Simulation summary

Compound	Space group	System	Functional	Remark	Result
monoclinic TaVS4	No. 12	-	r2SCAN+D3(BJ)	-	DOS within ~0.4 eV of E_F 0.257 states/eV per atom; near-E_F spin polarization -48.04 %; maximum spin magnetic moment on a single atom 1.296 Bohr magnetons
monoclinic Ba3CuIn	No. 12	v_Ba⁰ center (4-fold site), 30-atom supercell	HISS	doubtful: a reported test of magnetic order or of stability may not show what is said of it	DOS within ~0.4 eV of E_F 0.758 states/eV per atom
monoclinic Ba2YZrO6	No. 12	-	HSE06	-	DOS within ~0.4 eV of E_F 0.702 states/eV per atom
orthorhombic Fe9ZnCd2	No. 65	-	rev-vdW-DF2	doubtful	DOS within ~0.4 eV of E_F 1.144 states/eV per atom; near-E_F spin polarization 0.85 %; maximum spin magnetic moment on a single atom 1.850 Bohr magnetons
tetragonal TaCu3Zn2	No. 123	-	SG4	-	DOS within ~0.4 eV of E_F 0.418 states/eV per atom
cubic Au12Zn3Cu	No. 229	+2.4% biaxial strain parallel to (001), zero out-of-plane strain	r2SCAN	doubtful: the k-mesh, or the interpolation on it, may be too coarse	DOS within ~0.4 eV of E_F 0.313 states/eV per atom
Ba2In2AgAuSe2Te4	Amm2	-	optB88-vdW	-	DOS within ~0.4 eV of E_F 0.225 states/eV per atom
cubic Pd3Mg7	No. 229	-	TM	doubtful	DOS within ~0.4 eV of E_F 0.381 states/eV per atom
trigonal HfZrNi2Cu2Al2	No. 156	1/1 superlattice	PBEsol	-	DOS within ~0.4 eV of E_F 0.506 states/eV per atom
orthorhombic Hf3Se	No. 63	-	r2SCAN+SOC	-	DOS within ~0.4 eV of E_F 0.610 states/eV per atom
tetragonal PdAuCu2In8	No. 139	-	optB86b-vdW	-	DOS within ~0.4 eV of E_F 0.366 states/eV per atom
tetragonal ditungsten boride (W2B)	No. 140	O_B center, 25% O doping	BEEF-vdW	-	DOS within ~0.4 eV of E_F 0.519 states/eV per atom
tetragonal Pb2HfRuO6	No. 87	-	BEEF-vdW	-	DOS within ~0.4 eV of E_F 0.299 states/eV per atom; near-E_F spin polarization -80.43 %; maximum spin magnetic moment on a single atom 1.383 Bohr magnetons
hexagonal Hf5Sn4	No. 193	v_Hf⁰ center (7-fold site), 36-atom supercell	HSE03	-	DOS within ~0.4 eV of E_F 0.508 states/eV per atom
Sc2PdAuAg2	Amm2	-	LDA	-	DOS within ~0.4 eV of E_F 0.472 states/eV per atom
monoclinic LiS8	No. 12	-	r2SCAN+D3(BJ)	-	DOS within ~0.4 eV of E_F 0.251 states/eV per atom; Γ-point frequency of the computational cell's topmost phonon branch 715.4 cm⁻¹
monoclinic NiPtBi2O8	No. 10	-	PBEsol	doubtful: the average over energy may be far from the value at the Fermi level itself, and can even change the other way	DOS within ~0.4 eV of E_F 0.369 states/eV per atom
La4Ir4ZnPd3	P2/m	-	r2SCAN	-	DOS within ~0.4 eV of E_F 0.598 states/eV per atom; G_H 40.19 GPa; VRH Young's modulus 110.1 GPa; formation energy referenced to the Imma phases of LaIrPd and LaIrZn -25.49 meV/atom; Voigt-Reuss-Hill Poisson ratio ν_VRH 0.369; polycrystalline longitudinal sound velocity 3.975 km/s
trigonal WSn2PtTe8	No. 156	-	rev-vdW-DF2	-	DOS within ~0.4 eV of E_F 0.651 states/eV per atom
monoclinic Y6Ga6Se2S	No. 12	-	BEEF-vdW	-	DOS within ~0.4 eV of E_F 0.248 states/eV per atom
NbCr6Ge6	P6/mmm	-	r2SCAN	-	DOS within ~0.4 eV of E_F 0.838 states/eV per atom
tetragonal Pd9CuIn2	No. 123	Cu_Pd⁰ center (site 2 of 4), 24-atom supercell	PBEsol	-	DOS within ~0.4 eV of E_F 0.783 states/eV per atom
tetragonal Zr2PdAu	No. 123	Cu_Au center, on 1 of 8 sublattice sites	PBEsol	-	DOS within ~0.4 eV of E_F 0.973 states/eV per atom
monoclinic Mg5TaO6	No. 12	-	rVV10+U+SOC	doubtful: a missing or small moment may come from starting with too little spin, or none	DOS within ~0.4 eV of E_F 0.433 states/eV per atom